First-principles data

compound; system; functional; remark; effective density of states at 300 K [×10¹⁹ per cm³]; modelled Seebeck coefficient at 1e18 per cm3 at 300 K [μV/K]; modelled highest power factor at 300 K [μW/(cm K²)]; electronic permittivity; static permittivity; highest phonon energy [meV]
cooperite (PtS); p-type transport; PBEsol on HSE06 bands+SOC; Along at least one direction, the mobility isn't converged; 1.6; 440; 44; 11.2; 12.2; 57